First-principles data

compound; symmetry; functional; remark; total magnetic moment [μB/formula unit]
Na4Sc3NpSe8; R-3m; DFT (r2SCAN); -; 0.00
KScIr5Ge2 (potassium scandium iridium germanide); No. 123; DFT (r2SCAN); -; 0.00
HfSi2N4; No. 62; DFT (r2SCAN); -; 0.00
Al4Ge3; P-4m2; DFT (r2SCAN); -; 0.00
intermetallic ZrCoCuZn; No. 216; hybrid DFT (HSE06); another spin order may be lower; 1.82
Mn8P2Sb5As; No. 8; mBEEF; another spin order may be lower; 19.21
LaY2Pd; Pnma; DFT-PBE; -; 0.00
SnRbIBr2; No. 127; r²SCAN+rVV10; -; 0.00
AlCr2V3O12 (aluminum chromium vanadium oxide); No. 12; r²SCAN+U; -; 0.00
SrMnF6 (strontium manganese fluoride); No. 166; hybrid DFT (HSE06); other calculations of this phase find no net moment; 3.00
ZnBe2Te3 (zinc beryllium telluride); No. 44; r²SCAN+rVV10; -; 0.00
TcCu48Ge7 (technetium copper germanide); No. 25; DFT (r2SCAN); -; 0.00